Computed values

## PtSi<sub>3</sub>As<sub>2</sub> in P1, triclinic, substitutional Sn impurity at the As site, 1a (0.44, 0.69, 0.31), allowed μ<sub>i</sub> giving the lowest defect ΔH<sub>f</sub>
r²SCAN with HSE06 band edges results
formation energy with Fermi level at valence band top (charge 0): 1.52 eV
formation energy with Fermi level at valence band top (charge -1): 1.53 eV

## MgHg2Se3 in Imm2, Hg on Mg's site, in the growth that favours it most
r²SCAN+rVV10 with HSE06 band edges results
formation energy with Fermi level at valence band top (charge 0): 0.00 eV

## rock salt scandium nitride, substitutional Si impurity at the N site, under the most favorable growth conditions for the defect
r²SCAN with HSE06 band edges results
remark: further charges may be stable
formation energy with Fermi level at valence band top (charge +1): 4.79 eV
formation energy with Fermi level at valence band top (charge 0): 5.43 eV
formation energy with Fermi level at valence band top (charge -1): 6.30 eV

## Li2TaNbO6 in R3, Tm on Li's site, site 3a at 0 0 0, in the growth that favours it most
r²SCAN with HSE06 band edges results
remark: further charges may be stable
formation energy with Fermi level at valence band top (charge +2): -6.42 eV
formation energy with Fermi level at valence band top (charge +1): -2.13 eV

## MgSi<sub>2</sub>B<sub>12</sub> in Pnma, orthorhombic, interstitial H, under the most favorable growth conditions for the defect
r²SCAN with HSE06 band edges results
formation energy with Fermi level at valence band top (charge +1): 0.50 eV
formation energy with Fermi level at valence band top (charge 0): 2.53 eV
formation energy with Fermi level at valence band top (charge -1): 4.17 eV

## Ag2GeO3 in P212121, interstitial Ge, in equilibrium with the phases into which the crystal would decompose
r²SCAN with HSE06 band edges results
remark: further charges may be stable
formation energy with Fermi level at valence band top (charge +2): 3.35 eV

## monocalcium aluminate in P2<sub>1</sub>/m, monoclinic, substitutional N impurity at the O site, at (0.14, 0.25, 0.07), Wyckoff 2e, for the growth condition that minimizes the defect's E<sub>f</sub>
r²SCAN with HSE06 band edges results
remark: further charges may be stable
formation energy with Fermi level at valence band top (charge +2): 1.22 eV
formation energy with Fermi level at valence band top (charge +1): 1.55 eV
formation energy with Fermi level at valence band top (charge 0): 2.59 eV
formation energy with Fermi level at valence band top (charge -1): 4.99 eV

## ordered In<sub>1.5</sub>Ga<sub>0.5</sub>O<sub>3</sub> in Ia-3, cubic, substitutional Mg impurity at the Ga site, under the most favorable growth conditions for the defect
r²SCAN with HSE06 band edges results
remark: further charges may be stable
formation energy with Fermi level at valence band top (charge +1): 1.98 eV
formation energy with Fermi level at valence band top (charge 0): 1.88 eV
formation energy with Fermi level at valence band top (charge -1): 2.68 eV

## Sr<sub>2</sub>LaGaO<sub>5</sub> in Fmmm, orthorhombic, substitutional Mg impurity at the Ga site, under the most favorable growth conditions for the defect
r²SCAN with HSE06 band edges results
formation energy with Fermi level at valence band top (charge -1): 2.30 eV

## ordered Sr<sub>0.5</sub>Ca<sub>0.5</sub>Se in P4/nmm, tetragonal, substitutional La impurity at the Ca site, under the most favorable growth conditions for the defect
r²SCAN+rVV10 with HSE06 band edges results
remark: further charges may be stable
formation energy with Fermi level at valence band top (charge +1): -2.33 eV
formation energy with Fermi level at valence band top (charge 0): 0.62 eV

## hexagonal gallium(III) sulfide in P6<sub>1</sub>, hexagonal, substitutional F impurity at the S site, 6a (0.01, 0.67, 0.71), allowed μ<sub>i</sub> giving the lowest defect ΔH<sub>f</sub>
r²SCAN with HSE06 band edges results
formation energy with Fermi level at valence band top (charge +1): -0.64 eV
formation energy with Fermi level at valence band top (charge 0): 1.46 eV
formation energy with Fermi level at valence band top (charge -1): 3.11 eV
formation energy with Fermi level at valence band top (charge -2): 6.26 eV
formation energy with Fermi level at valence band top (charge -3): 9.33 eV

## tetradymite (Bi<sub>2</sub>Te<sub>2</sub>S) in R-3m, rhombohedral, antisite Te on the Bi sublattice, under the most favorable growth conditions for the defect
r²SCAN+rVV10 with HSE06 band edges results
remark: further charges may be stable
formation energy with Fermi level at valence band top (charge +1): 0.10 eV
formation energy with Fermi level at valence band top (charge -1): 1.71 eV